Calculated properties

- Hf1 Pu3 Rb4 S8 (R$\bar{3}$m): r²SCAN+rVV10 D(E$_{F}$) with spin-orbit interaction 0.79 per eV per atom
- L21 Co$_{2}$MnAl (111) on an orthorhombic SrGa$_{2}$Te$_{4}$ (010) substrate: r²SCAN+rVV10 with HSE06 band edges (remark: this method failed a lab check: a barrier's change between two metals on one substrate) n-type Schottky barrier height -0.17 eV, p-type Schottky barrier height 1.01 eV
- a-Zr–O (33.3 at.% Zr and 66.7 at.% O), tungsten at the zirconium position, mean across sites: hybrid DFT (HSE06) (remark: this method failed its lab check; a learned potential made the glass) trap level E$_{t}$ − E$_{v}$ (2+/+) 3.00 eV, trap depth E$_{c}$ − E$_{t}$ (2+/+) 2.20 eV, trap level E$_{t}$ − E$_{v}$ (+/0) 3.64 eV, trap depth E$_{c}$ − E$_{t}$ (+/0) 1.57 eV, trap level E$_{t}$ − E$_{v}$ (0/-) 4.24 eV, trap depth E$_{c}$ − E$_{t}$ (0/-) 0.97 eV
- As1 O5 Te1 (C2/c): DFT (r2SCAN) ω$_{p}$ 1.48 eV, root-mean-square Fermi velocity 4.51 ×10⁵ m/s, ρ·λ 107 ×10⁻¹⁶ Ω m², minimum plasma energy ħω_p 0.64 eV, largest principal value of ω$_{p}$ 2.33 eV, ρλ along the most favorable axis 45.6 ×10⁻¹⁶ Ω m²
- Au6 Cu2 In1 (C2/m): DFT (r2SCAN) ω$_{p}$ 7.34 eV, root-mean-square Fermi velocity 11.6 ×10⁵ m/s, ρ·λ 10.9 ×10⁻¹⁶ Ω m², minimum plasma energy ħω_p 6.77 eV, largest principal value of ω$_{p}$ 8.05 eV, ρλ along the most favorable axis 9.08 ×10⁻¹⁶ Ω m²
- Al1 Cr1 O8 Pt2 (Immm): DFT (r2SCAN) Curie temp. 74 K, T$_{MF}$ 125 K, θ$_{CW}$ 125 K, bandwidth of spin-wave excitations 94 meV
- Mg1 O3 Zn2 (Cmc2$_{1}$): DFT-PBEsol average volume per atom 12 Å^3/atom
- Mn1 Na1 P1 (P4/nmm): DFT (r2SCAN) average volume per atom 19 Å^3/atom